Within r2SCAN meta-GGA, rhombohedral Ca2Pt3O8 (space group #166) (T = 600 K) is found to have a κ_lat of 12 W/(m K), a lattice contribution to thermal conductivity in the isotopically pure limit of 12 W/(m K), a κph with boundary scattering for 100 nm grains of 7.3 W/(m K), a lattice thermal diffusivity of 4.1 mm²/s, a CV/V of 2.89 MJ/(m³ K) and a heat-capacity-weighted anharmonic phonon linewidth as a percentage of frequency of 1.5. Within r2SCAN+U, triclinic PdCrF6 (space group #2) (T = 300 K) is found to have an a-axis lattice thermal conductivity of 9.2 W/(m K), a lattice thermal conductivity along the b axis of 7.8 W/(m K) and a lattice thermal conductivity along the c axis of 12 W/(m K). Within r2SCAN meta-GGA, B2 PdCu (space group #221) (T = 600 K) (remark: metallic, and in good metals electrons carry most of the heat; by r2SCAN, their part is 200 W/(m K) at 300 K; the lattice part leaves out scattering by electrons, so may be too high) is found to have a κ_lat of 3.1 W/(m K), a lattice contribution to thermal conductivity in the isotopically pure limit of 3.1 W/(m K), a κph with boundary scattering for 100 nm grains of 2.9 W/(m K), a lattice thermal diffusivity of 1.0 mm²/s, a CV/V of 3.09 MJ/(m³ K) and a heat-capacity-weighted anharmonic phonon linewidth as a percentage of frequency of 7.4. Within r2SCAN+U, BiNiIn2O6 (space group R3) (at 300 K) (remark: metallic, and in good metals electrons carry most of the heat; the lattice part leaves out scattering by electrons, so may be too high) is found to have an a-axis lattice thermal conductivity of 4.2 W/(m K), a lattice thermal conductivity along the b axis of 4.2 W/(m K) and a lattice thermal conductivity along the c axis of 3.9 W/(m K). Within r2SCAN meta-GGA, davidlloydite (Zn3(AsO4)2·4H2O) (T = 300 K) is found to have a κ_lat of 3.2 W/(m K), a lattice contribution to thermal conductivity in the isotopically pure limit of 3.2 W/(m K), a κph with boundary scattering for 100 nm grains of 2.4 W/(m K), a lattice thermal diffusivity of 1.3 mm²/s and a CV/V of 2.52 MJ/(m³ K). β-HfMo2O8 (space group C2/c) (at 300 K) was studied in r2SCAN meta-GGA, where its κ_lat equals 2.5 W/(m K), its lattice contribution to thermal conductivity in the isotopically pure limit equals 2.5 W/(m K), its κph with boundary scattering for 100 nm grains equals 2.0 W/(m K), its lattice thermal diffusivity equals 1.1 mm²/s, its CV/V equals 2.33 MJ/(m³ K) and its heat-capacity-weighted anharmonic phonon linewidth as a percentage of frequency equals 2.6. Within r2SCAN meta-GGA, monoclinic CaNb2O3(PO4)2 (space group #15) (T = 600 K) is found to have an a-axis lattice thermal conductivity of 2.3 W/(m K), a lattice thermal conductivity along the b axis of 1.6 W/(m K) and a lattice thermal conductivity along the c axis of 2.0 W/(m K). Sr3In2As4 (space group C2/c) (at 300 K) was studied in r2SCAN+rVV10, where its a-axis lattice thermal conductivity equals 1.2 W/(m K), its lattice thermal conductivity along the b axis equals 1.2 W/(m K) and its lattice thermal conductivity along the c axis equals 0.90 W/(m K). rhombohedral CeMo6S8 (space group #148) (T = 600 K) was studied in r2SCAN meta-GGA (remark: metallic, and in good metals electrons carry most of the heat; the lattice part leaves out scattering by electrons, so may be too high), where its a-axis lattice thermal conductivity equals 1.5 W/(m K), its lattice thermal conductivity along the b axis equals 1.5 W/(m K) and its lattice thermal conductivity along the c axis equals 2.1 W/(m K). Within r2SCAN meta-GGA, GdY3O6 (space group C2) (at 600 K) is found to have a κ_lat of 4.9 W/(m K), a lattice contribution to thermal conductivity in the isotopically pure limit of 4.9 W/(m K), a κph with boundary scattering for 100 nm grains of 3.2 W/(m K), a lattice thermal diffusivity of 1.9 mm²/s, a CV/V of 2.59 MJ/(m³ K) and a heat-capacity-weighted anharmonic phonon linewidth as a percentage of frequency of 3.1. monoclinic Ca3Zn2P4 (space group #12) (T = 300 K) was studied in r2SCAN meta-GGA, where its a-axis lattice thermal conductivity equals 3.4 W/(m K), its lattice thermal conductivity along the b axis equals 4.8 W/(m K) and its lattice thermal conductivity along the c axis equals 3.2 W/(m K). orthorhombic La2OS2 (space group #62) (T = 600 K) was studied in r2SCAN meta-GGA, where its κ_lat equals 1.6 W/(m K), its lattice contribution to thermal conductivity in the isotopically pure limit equals 1.6 W/(m K), its κph with boundary scattering for 100 nm grains equals 1.3 W/(m K), its lattice thermal diffusivity equals 0.92 mm²/s, its CV/V equals 1.73 MJ/(m³ K) and its heat-capacity-weighted anharmonic phonon linewidth as a percentage of frequency equals 4.5.